AgCuHgGeS4 (space group I-4), point defect Vac_S (q = 0)
functional: DFT-r2SCAN
total magnetic moment change ΔM upon vacancy formation: 0.00 μB

KFeO2 (space group Pna2_1)
functional: r2SCAN+U
shear modulus G: 18 GPa
Young's modulus of elasticity: 46 GPa

Sr2Pd4ZnSn3 (space group P-4m2)
functional: DFT-r2SCAN
ħω_p: 4.53 eV
root-mean-square Fermi velocity: 5.99 ×10⁵ m/s
ρλ: 15.3 ×10⁻¹⁶ Ω m²
minimum unscreened plasma frequency: 3.56 eV
maximum plasma frequency: 4.94 eV
ρλ along the most favorable axis: 12.5 ×10⁻¹⁶ Ω m²

Be2GeO4 (space group Pc)
functional: DFT-HSE06
calculated minimum direct band gap: 6.01 eV

HgV2(P2O7)2 (space group P-1)
functional: r2SCAN+U
energy separation between the spin-up and spin-down valence band maxima: 1.97 eV
opposite-spin CBM relative to the overall CBM: 0.10 eV

α-ZnP2O6, point defect Li_Zn
functional: r2SCAN with HSE06 band edges
remark: further charges may be stable
unpaired-electron count n_unp at a net charge of 0: 1
unpaired-electron count n_unp at a net charge of -1: 0.00

CaLa2Ga (space group P4mm)
functional: DFT-PBEsol
lowest optical-branch frequency at the BZ center (negative for an imaginary mode): 63.46 cm-1

BiCuZrS4 (space group Imma), holes
functional: r2SCAN+SOC
remark: The undoped crystal's own electrons and holes change the coefficient by 10 μV/K or more up to 10¹⁹ per cm³ at 600 K and up to 10²⁰ at 900 K, and the second set's often at heavier doping and lower temperature too. Those values, of which some even have their sign reversed, hang on the gap, and on giving electrons and holes the same relaxation time. r2SCAN usually makes a gap too narrow. HSE06 gives these bands a gap of 0.87 eV
Seebeck coefficient (1e+18 cm⁻³ doping, 300 K): 472 μV/K
Seebeck coefficient (1e+19 cm⁻³ doping, 300 K): 284 μV/K
Seebeck coefficient (1e+20 cm⁻³ doping, 300 K): 133 μV/K
Seebeck coefficient (1e+21 cm⁻³ doping, 300 K): 40 μV/K

Fe4Co3 (space group R-3m)
functional: DFT-r2SCAN
slope of ln(magnetic moment) vs. ln(volume): 0.37
hydrostatic bulk modulus: 201 GPa

C10H16F6N10O2Si (space group P-1)
functional: r2SCAN+rVV10
conduction-band effective mass at 15° to the b direction: 4.1 m_0
electron eff. mass (16° off the (100) normal): 6.1 m_0

ZrCu12 (space group I4/mmm), point defect Vac_Zr (q = 0), Zr-rich
functional: DFT-r2SCAN
ΔEf: 2.95 eV

CaV2O4 (space group Fddd)
functional: r2SCAN+U
calculated minimum direct band gap: 1.28 eV
lab value: CaV2O4 (calcium ferrite type, Pnma): optical gap 0.07 eV (polycrystal, optical conductivity)

MgAc2O4 (space group I4/mmm), point defect P_O (next to 2 Mg), 1 in 20
functional: DFT-HSE06
a-axis lattice constant: 4.052 Å
unit-cell parameter c: 13.14 Å
average bond length at the dopant site (2 nearest neighbors): 2.304 Å
change in cell volume per atom: 5.886 %

BaCuZn (space group P6_3/mmc)
functional: DFT-r2SCAN
magnitude of the Cu quadrupole coupling constant: 22.1 MHz
highest NQR transition frequency for Cu: 11.0 MHz
zinc electric field gradient (Vzz): 6.67 ×10²¹ V/m²
Zn-site field-gradient asymmetry parameter: 0.00
magnitude of the Zn quadrupole coupling constant: 19.7 MHz
highest NQR transition frequency for Zn: 5.90 MHz

Hf0.1667Si0.1667O0.6667 glass, point defect B_Si
functional: DFT-HSE06
remark: this method missed its lab check; a learned potential made the glass; only 3 of 6 sites gave a value
σ of the vertical level E − EV over sites, q = -1 → 0: 0.21 eV

Ag2NiV2Te6 (space group P-1)
functional: r2SCAN+rVV10
silver electric field gradient (Vzz): -12.7 ×10²¹ V/m²
Ag-site field-gradient asymmetry parameter: 0.75
nickel electric field gradient (Vzz): 2.13 ×10²¹ V/m²
Ni-site field-gradient asymmetry parameter: 0.93
magnitude of the Ni quadrupole coupling constant: 8.33 MHz
highest NQR transition frequency for Ni: 4.73 MHz

CsCuIrBr6 (space group C2)
functional: r2SCAN+rVV10
E_above_hull: 75 meV atom⁻¹
E_coh: 3.09 eV/atom
crystal density: 4.80 g/cm3
formation energy with SOC: -0.717 eV/atom

La3PtSb (space group Pnma)
functional: r2SCAN+rVV10
PDOS(EF) of lanthanum 5d orbitals per eV per atom of La: 0.83
PDOS(EF) of lanthanum 4f orbitals per eV per atom of La: 0.080
PDOS(EF) of platinum 5d orbitals per eV per atom of Pt: 0.087
PDOS(EF) of antimony 5s orbitals per eV per atom of Sb: 0.013
PDOS(EF) of antimony 5p orbitals per eV per atom of Sb: 0.090

β-Si3N4, Ge_Si-Mg_Si associate
functional: PBE0
remark: Ge_Si–Mg_Si(-2) is lower with its parts further apart
pair binding energy (energy cost of separating the pair) for Ge_Si (q = 0) + Mg_Si (q = -2) → (Ge_Si–Mg_Si) (q = -2): -0.11 eV

Sr(SH)Cl (space group C2/m)
functional: r2SCAN+rVV10
E_above_hull: 72 meV atom⁻¹
E_coh: 3.89 eV/atom
crystal density: 2.53 g/cm3

AcMo(BO3)2 (space group R-3)
functional: r2SCAN+U
unsigned on-site spin magnetic moment (Mo, w/ SOC): 1.81 μB
total spin magnetization with SOC: 3.00 μB per formula unit

Sc5CuGa4 (space group P4/mmm)
functional: DFT-r2SCAN
E_form: -0.57 eV/atom

AgBa2Fe2N3 (space group Cc)
functional: MACE-MPA-0 (machine-learned potential)
atomic volume: 17.8 Å³/atom

trigonal Bi2Ge2Te5
functional: r2SCAN+rVV10
electron effective mass in the ab plane: 0.14 m_0
c-axis electron effective mass: 0.62 m_0